* alpha-Na3PO4: r2SCAN Vzz at the P nucleus 0.57 ×10²¹ V/m², electric field gradient asymmetry η at the phosphorus nucleus 0.87
* Fr3BAs2 [C2/c]: r2SCAN+rVV10 Vzz at the B nucleus -2.59 ×10²¹ V/m², electric field gradient asymmetry η at the boron nucleus 0.01, magnitude of e²qQ/h at the B site 2.55 MHz, highest pure quadrupole resonance frequency of boron 1.27 MHz, Vzz at the As nucleus -3.05 ×10²¹ V/m², electric field gradient asymmetry η at the arsenic nucleus 0.53
* SrNiZn2Ga [Imm2]: r2SCAN Vzz at the Sr nucleus -1.72 ×10²¹ V/m², electric field gradient asymmetry η at the strontium nucleus 0.72, magnitude of e²qQ/h at the Sr site 12.7 MHz, highest pure quadrupole resonance frequency of strontium 2.03 MHz, Vzz at the Ni nucleus 1.05 ×10²¹ V/m², electric field gradient asymmetry η at the nickel nucleus 0.89
* C16H13ClN2S [P-1]: r2SCAN+rVV10 Vzz at the S nucleus 16.2 ×10²¹ V/m², electric field gradient asymmetry η at the sulfur nucleus 0.63, magnitude of e²qQ/h at the S site 27.1 MHz, highest pure quadrupole resonance frequency of sulfur 14.4 MHz, Vzz at the Cl nucleus 34.9 ×10²¹ V/m², electric field gradient asymmetry η at the chlorine nucleus 0.14